Within HSE06, a random alloy of Pb0.886Ge0.114Te [Fm-3m, cubic] is found to have an energy of the lowest conduction band near the k-point (0.47, 0.47, 0.33) above the valence-band top of 1.40 eV.